Computed values

Within WC, Ru (pressurized to 6 GPa) is found to have a density of states within about 0.2 eV of the Fermi level of 0.747 states/eV per atom and a mean Fermi velocity of 7.167 10⁵ m/s.
Within HSE06, Al2TeSe4 in I4/m, no. 87 is found to have a theoretical band gap of 2.19 eV.
the Ba3ScTe2S3 (11-20) surface in P63/mcm, no. 193 was studied in r2SCAN+rVV10, where its work function equals 1.95 eV.
Within r2SCAN, FeRh8 in P-3m1, no. 164 is found to have a formation energy of -0.01 eV per atom.
Within r2SCANh, TiBr2 in P-3m1 is found to have a magnetic moment of 0.00 μB per atom.
MoNi3Al4 in Im-3m was studied in a learned potential, quasi-harmonic to first order, on a structure that the potential relaxed and DFT didn't, where its thermal expansion along c at 300 K by a learned potential equals 10.5 10⁻⁶/K.
K2PdC2 in P-3m1, no. 164 (+1% uniaxial deformation along [0001]) was studied in PBEsol, where its lowest optical phonon at the zone centre (negative if imaginary) equals 53.10 cm⁻¹ and its lattice thermal conductivity across the c axis at 300 K equals 1.995 W/(m K).
In experiments on NbC (Fm-3m) at ambient pressure, the zone-centre TO phonon is 17 THz (zone-centre optical mode, TO and LO not distinguished). rocksalt NbC (pressurized to 2.5 GPa) was studied in PBEsol (remark: without LO-TO splitting), where its highest zone-center phonon equals 550 cm⁻¹.
Ga4Al2As5P in P1 was studied in MACE-MPA-0 (machine-learned potential), where its bulk modulus equals 76 GPa.
Within r2SCAN+rVV10, UMnPN in P4/nmm is found to have a formation energy of -1.25 eV per atom.
Nb2SiS in P-6m2 was studied in r2SCAN, where its volume equals 16.2 Å³ per atom.
vacancy-ordered double perovskite K2PdBr6 was studied in r2SCAN+rVV10, where its hole mass in the heaviest direction equals 1.31 mₑ, its holes' distance to the next band at their edge equals 0.00 eV, its greatest mass of either carrier in any direction equals 1.31 mₑ and its greater of the two carriers' density-of-states masses equals 5.38 mₑ.
Within PBE, ordered Mg0.5Zn0.5O in Amm2, no. 38 is found to have a lattice constant a of 4.296 Å, a lattice constant b of 4.297 Å and a lattice constant c of 12.88 Å.
Experimentally, NaF (Fm-3m) has a band gap of 11.6 eV (NaCl structure). Within LDA, villiaumite (NaF) is found to have a theoretical band gap of 5.92 eV.
LaBiCl6 in P-6 was studied in r2SCAN+rVV10, where its volume equals 25.6 Å³ per atom.
Within PBEsol, ZrVWC2 in R3m is found to have an elastic constant C33 of 455.8 GPa, an elastic constant C44 of 126.3 GPa, a Drude plasma energy (mean over directions) of 4.173 eV, a Drude plasma energy (in the basal plane) of 4.181 eV, a Drude plasma energy (along c) of 4.157 eV and a resistivity times mean free path, ρλ (mean over directions) of 15.02 10⁻¹⁶ Ω m².
NdInS2 in Fd-3m, no. 227 was studied in r2SCAN+rVV10, where its formation energy equals -1.54 eV per atom.
BaZnAl in P-6m2, no. 187 was studied in r2SCAN, where its magnetic moment equals 0.06 μB per atom.
NaLi3Mn4F20 in I41/a, no. 88 was studied in r2SCAN+rVV10, where its volume equals 11.7 Å³ per atom.
Within r2SCAN, Ca2MgPN in Ima2 (remark: without LO-TO splitting) is found to have a highest zone-center phonon of 498 cm⁻¹.
YBiTe3 in R3m, no. 160 (start: r²SCAN) was studied in G₀W₀@r2SCAN, where its least direct gap by G0W0 from r2SCAN equals 1.51 eV and its excess of the least direct gap over the band gap by G0W0 from r2SCAN equals 0.00 eV.
BaPdSi3 in I4mm, no. 107 was studied in anisotropic Eliashberg theory in PBEsol, where its superconducting temperature by anisotropic Eliashberg theory equals 1.3 K.
LiZnGa in P63/mmc, no. 194 was studied in r2SCAN, where its formation energy equals -0.23 eV per atom.
RbMn3O6 in C2/m, no. 12 was studied in r2SCAN+U, where its largest atomic moment equals 3.37 μB, its magnetisation equals 0.00 T and its lead of parallel spins over the best other order equals -9 meV per magnetic atom.